{"formula": "Y2RuPd", "sg": "Fm-3m, cubic", "xc": "DFT-r2SCAN", "ΔE_hull [meV atom⁻¹]": 42, "E_coh [eV per atom]": 5.28, "density of states at the Fermi level [per eV per atom]": 0.40, "γ_band [mJ/(mol K²)]": 3.80, "crystal density [g/cm3]": 7.86}
{"formula": "Ni2P", "sg": "P-62m", "xc": "DFT-r2SCAN", "S_vib(50 K) [J/(mol K)]": 6.9, "S_vib(100 K) [J/(mol K)]": 24.9, "S_vib(200 K) [J/(mol K)]": 59.1, "S_vib(298 K) [J/(mol K)]": 84.3, "S_vib(600 K) [J/(mol K)]": 133.5, "S_vib(1000 K) [J/(mol K)]": 171.3, "observed": "standard entropy 77.4 J/(mol K) (298 K)"}
{"formula": "Cu2Au6Zn", "sg": "C2/m, monoclinic", "xc": "DFT-r2SCAN", "ΔE_hull [meV atom⁻¹]": 13, "E_coh [eV per atom]": 3.39, "density of states at the Fermi level [per eV per atom]": 0.24, "γ_band [mJ/(mol K²)]": 5.22, "crystal density [g/cm3]": 15.98, "DFT+SOC formation energy [eV per atom]": -0.091}
{"formula": "Zr2TiNi2Pd2As4", "sg": "Pm, monoclinic", "xc": "DFT-r2SCAN", "ΔE_hull [meV atom⁻¹]": 25, "E_coh [eV per atom]": 4.94, "density of states at the Fermi level [per eV per atom]": 0.14, "γ_band [mJ/(mol K²)]": 3.5, "crystal density [g/cm3]": 7.85}
{"formula": "CuAlCOCl4", "sg": "P-1, triclinic", "xc": "r2SCAN+rVV10", "S_vib(50 K) [J/(mol K)]": 44.0, "S_vib(100 K) [J/(mol K)]": 104.8, "S_vib(200 K) [J/(mol K)]": 196.8, "S_vib(298 K) [J/(mol K)]": 261.6, "S_vib(600 K) [J/(mol K)]": 387.2, "S_vib(1000 K) [J/(mol K)]": 484.0}
{"formula": "Ta3Au2C2", "sg": "R-3m, rhombohedral", "xc": "r2SCAN, quasi-harmonic to first order, at constant pressure, with the electrons' part, if any", "r2SCAN isobaric heat capacity at room temperature [J/(mol K)]": 150.5}
{"formula": "SrWON2", "sg": "Pca21, orthorhombic", "xc": "DFT-r2SCAN", "S_vib(50 K) [J/(mol K)]": 8.5, "S_vib(100 K) [J/(mol K)]": 30.5, "S_vib(200 K) [J/(mol K)]": 74.0, "S_vib(298 K) [J/(mol K)]": 109.0, "S_vib(600 K) [J/(mol K)]": 183.5, "S_vib(1000 K) [J/(mol K)]": 243.5}
{"formula": "HfTi2O(100)", "sg": "Cmmm, orthorhombic", "case": "film 9.2 angstroms in thickness", "xc": "PBEsol+DMFT", "Sommerfeld coefficient [mJ/(mol K²)]": 10.300}
{"formula": "La6YIn5", "sg": "Cmmm, orthorhombic", "xc": "DFT-r2SCAN", "ΔE_hull [meV atom⁻¹]": 71, "E_coh [eV per atom]": 3.83, "density of states at the Fermi level [per eV per atom]": 0.72, "γ_band [mJ/(mol K²)]": 20.4, "crystal density [g/cm3]": 6.54}
{"formula": "SrMn2N3", "sg": "Cmcm, orthorhombic", "case": "(010) plane strained biaxially by -0.75%", "xc": "PBEsol+DMFT", "Sommerfeld coefficient [mJ/(mol K²)]": 17.814}
{"formula": "RbAuBr4 (rubidium tetrabromoaurate)", "sg": "P21/c, monoclinic", "xc": "r2SCAN+rVV10", "S_vib(50 K) [J/(mol K)]": 71.4, "S_vib(100 K) [J/(mol K)]": 144.0, "S_vib(200 K) [J/(mol K)]": 235.8, "S_vib(298 K) [J/(mol K)]": 292.8, "S_vib(600 K) [J/(mol K)]": 396.0, "S_vib(1000 K) [J/(mol K)]": 472.2}
{"formula": "ZrNb2Rh5", "sg": "Pbam", "xc": "DFT-r2SCAN", "ΔE_hull [meV atom⁻¹]": 86, "E_coh [eV per atom]": 6.27, "density of states at the Fermi level [per eV per atom]": 0.70, "γ_band [mJ/(mol K²)]": 13.20, "crystal density [g/cm3]": 10.45}
{"formula": "AgHg2BS4", "sg": "Pmn21", "xc": "DFT-r2SCAN", "S_vib(50 K) [J/(mol K)]": 67.2, "S_vib(100 K) [J/(mol K)]": 128.0, "S_vib(200 K) [J/(mol K)]": 219.2, "S_vib(298 K) [J/(mol K)]": 284.8, "S_vib(600 K) [J/(mol K)]": 414.4, "S_vib(1000 K) [J/(mol K)]": 513.6}
{"formula": "LaNi2As2", "sg": "P4/nmm", "xc": "DFT-r2SCAN", "S_vib(50 K) [J/(mol K)]": 18.5, "S_vib(100 K) [J/(mol K)]": 61.0, "S_vib(200 K) [J/(mol K)]": 130.5, "S_vib(298 K) [J/(mol K)]": 177.0, "S_vib(600 K) [J/(mol K)]": 261.5, "S_vib(1000 K) [J/(mol K)]": 325.0}
{"formula": "ordered AgIn0.5Ga0.5", "sg": "R-3m, rhombohedral", "xc": "DFT-r2SCAN", "ΔE_hull [meV atom⁻¹]": 90, "E_coh [eV per atom]": 2.70, "density of states at the Fermi level [per eV per atom]": 0.33, "γ_band [mJ/(mol K²)]": 1.58, "crystal density [g/cm3]": 8.77}
{"formula": "Zr3SiO8", "sg": "I-42m, tetragonal", "xc": "r2SCAN, harmonic, at constant volume", "molar heat capacity at constant volume at 298 K (harmonic, r²SCAN) [J/(mol K)]": 211}